Computed values

CsAs₂Se₄ (P-1) | r2SCAN+rVV10 | first-neighbor distance r(As–Se) 2.38 Å | closest Se–Se contact distance 2.40 Å | first-neighbor distance r(Cs–Se) 3.54 Å
ZnNiTb (P-62m) | DFT (r2SCAN) | first-neighbor distance r(Ni–Zn) 2.51 Å | first-neighbor distance r(Tb–Ni) 2.82 Å